Simulation summary

Formula & Symmetry & Method & Bulk modulus [GPa] & expt. \\
\hline
BiCd$_{2}$O$_{2}$(AsO$_{4}$) & Cmc2$_{1}$ & DFT (r2SCAN) & 69 & - \\
Sc$_{6}$Zn$_{2}$CO & Fm$\bar{3}$m & HSEsol & 109 & - \\
titanyl sulfate & C2/c & DFT (r2SCAN) & 72 & - \\
La3Mg7Sn4 & C2/m & DFT (r2SCAN) & 51 & - \\
Sc$_{6}$CoAl$_{2}$ & P$\bar{6}$2m & DFT (r2SCAN) & 74 & - \\
LaFI$_{2}$ & R3m & vdW-DF-cx & 26 & - \\
ordered Mg$_{0.8}$Cd$_{0.2}$S & I$\bar{4}$m2 & DFT (r2SCAN) & 60 & - \\
Sr$_{3}$Cu$_{4}$ & Cmcm & DFT (r2SCAN) & 39 & - \\
Co$_{2}$PtNi & P4/mmm & PET-OMat-S (machine-learned potential) & 182 & - \\
CuAgAuGa & F-43m & DFT (r2SCAN) & 129 & - \\
Mg$_{2}$PdPt & Cmmm & DFT (r2SCAN) & 122 & - \\
MgB2S4O16 & C2/c & DFT (r2SCAN) & 35 & - \\
Cs2AgInCl6 double perovskite & Fm-3m & r2SCAN+rVV10 & 34 & - \\
thorium hexaboride & Pm$\bar{3}$m & DFT (r2SCAN) & 204 & - \\
Ag2Sn2Bi & P4/mbm & DFT (r2SCAN) & 63 & - \\
CrB-type yttrium monosilicide & - & DFT (r2SCAN) & 93 & - \\
ordered Ba$_{0.6}$Sr$_{0.4}$ & R$\bar{3}$m & DFT (r2SCAN) & 9 & - \\
Sc$_{2}$GeO$_{5}$ & C2/c & DFT (r2SCAN) & 154 & - \\
Li4Zr3S8 & R-3m & DFT (r2SCAN) & 50 & - \\
TbCoSi & P4/nmm & DFT (r2SCAN) & 94 & - \\
BaMg2PtAg & I4mm & DFT (r2SCAN) & 50 & - \\
cubic potassium manganese fluoride & - & PBE0 & 66 & bulk modulus = 64.89 GPa (perovskite, single crystal, 298 K, adiabatic, ultrasonic pulse) \\
TiMoCu$_{2}$ & Imm2 & DFT-PBEsol & 181 & - \\
Co$_{3}$GaC & Pm$\bar{3}$m & DFT (r2SCAN) & 220 & - \\